DFT results

Formula  Symmetry  Method  Remark  Result
Gd2V2O7  C2  r2SCAN+U  -  density 5.36 g cm⁻³
ordered Sn0.5Ge0.5Bi2Te4  C2/m  r2SCAN+rVV10  -  density 7.267 g cm⁻³; average nearest-neighbor distance 3.048 Å; lattice constant a 28.24 Å; unit cell dimension b 4.378 Å; cell parameter along the c axis 7.603 Å; β (conventional cell) 95.31 degrees
Nb2MoIr  P4/mmm  r²SCAN  -  density 11.96 g cm⁻³; average nearest-neighbor distance 2.767 Å; lattice constant a 3.231 Å; cell parameter along the c axis 6.300 Å; Ir-site bond length averaged over the 8 nearest neighbours 2.792 Å
Co3Ni2PdCu4  P4/mmm  r²SCAN  -  density 9.53 g cm⁻³; formation energy ΔEcp relative to the most competing phases 34 meV atom⁻¹; cohesive energy 4.33 eV/atom; DOS(EF) 0.58 per eV per atom
Te66Ge19Sn15 glass  -  r2SCAN+rVV10  a learned potential made the glass  density 5.713 g cm⁻³; E-modulus 23.675 GPa; mean coordination number 2.810; average bond length 2.818 Å; formation energy relative to the pure elements -0.013 eV/atom
Ti0.89Si0.11O2 glass  -  r2SCAN+rVV10  a learned potential made the glass  density 3.68 g cm⁻³
Li2WN2  P63/mmc  r²SCAN  -  density 8.61 g cm⁻³; cohesive energy 4.94 eV/atom
W4SiC2P  P-6m2  r²SCAN  -  density 13.29 g cm⁻³; average nearest-neighbor distance 2.250 Å; lattice constant a 3.170 Å; cell parameter along the c axis 11.75 Å; W-site bond length averaged over the 3 nearest neighbours 2.142 Å